Computed values

ZnPdHf4 in Cmmm, no. 65 was studied in r²SCAN, where its Hf 5d PDOS at EF (states/eV/Hf atom) equals 0.35, its Pd 4d PDOS at EF (states/eV/Pd atom) equals 0.10 and its Zn 3d PDOS at EF (states/eV/Zn atom) equals 0.008.
Within r²SCAN, SrMg5P4 in P-3m1 is found to have a me* (DOS) of 1.7 m0, an effective density of states for electrons at room temperature of 5.4e+19 cm^-3, an energy offset of the second conduction band from the first of 0.44 eV, an effective mass (holes) of 0.48 m0, a valence-band density-of-states effective mass of 0.67 m0 and a 300 K effective density of valence-band states NV of 1.4e+19 cm^-3.
P63/mmc Nb4AlC3(0001) on P63/mmc WS2(0001) was studied in r2SCAN+rVV10 with HSE06 band edges (remark: this method failed a lab check: a barrier's change between two metals on one substrate), where its Schottky barrier to the conduction band equals 0.61 eV and its Schottky barrier to the valence band equals 0.89 eV.
Within r2SCAN+U, Ni2Ge3O8 in R-3m, no. 166 is found to have an E_f of -1.64 eV per atom.
The 119Sn Mössbauer resonance in Sn2Ga2Au5 in C2/m, no. 12 was studied in r²SCAN, where its isomeric shift of Sn referred to CaSnO3 or SnO2 equals 2.49 mm/s, its Sn quadrupole splitting equals -0.50 mm/s, its electric field gradient (EFG) Vzz at tin nuclei equals 5.61 ×10²¹ V/m² and its tin electric field gradient (EFG) asymmetry parameter equals 0.72.
AgY2Ge in P2_1/m, no. 11 was studied in r²SCAN, where its on-site magnetic moment m_Ge equals -0.03 μB.
Pa-3 PtAs2(100) on Amm2 KNbO3(010) was studied in r2SCAN+rVV10 with HSE06 band edges, where its barrier height for holes going from PtAs2 to KNbO3 equals 2.77 eV.
Ga interstitial migration in zinc(II) selenide (q=+1) was studied in r²SCAN, where its Em (3D) equals 0.77 eV.